Crystal; Symmetry; measured; Method; Remark; Bulk modulus [GPa]
Pt₂Al₃Si; Pn3̄m, no. 224; -; GGA-PBEsol; -; 152
Ti₃VFe₈; R3m, no. 160; -; r²SCAN; -; 143
Ti₄Sn₂CP; P3̄m1, no. 164; -; r²SCAN; -; 128
Ti₃Co₅; Cmmm, no. 65; -; r²SCAN; -; 172
Ce7Ni3; P63mc; bulk modulus 24.6 GPa (298 K); GGA-PBEsol; it relaxed far from the starting structure; 60
Y4Zn5Ge6; Cmc21; -; r²SCAN; -; 83
Be2Si5N8; P-42m; -; r²SCAN; -; 232
Sc₂CuGa₃; P3m1, no. 156; -; r²SCAN; -; 94